lithium cesium chloride Li2CsCl3 [#71] by r2SCAN -> average volume per atom 24.3 Å³ per atom
strontium tantalum oxide Sr5Ta5O17 [#58] by r2SCAN -> average volume per atom 13.8 Å³ per atom
lithium uranium plutonium sulfide Li2UPu3S6 [#12] by r2SCAN -> average volume per atom 22.1 Å³ per atom
K9Sb3H5Br [P1] by r²SCAN+rVV10 -> average volume per atom 29.1 Å³ per atom
copper vanadium sulfide Cu2VS4 [#111] by rVV10 -> average volume per atom 21.0 Å³ per atom
calcium thulium selenide CaTm2Se4 [#62] by HSE06 -> average volume per atom 26.1 Å³ per atom
iron silver oxide FeAgO4 [#82], -0.8% biaxial strain in the (100) plane by PBEsol -> average volume per atom 14.0 Å³ per atom
BaLaCd2Zn2 intermetallic [#164] by HSE06 -> average volume per atom 28.8 Å³ per atom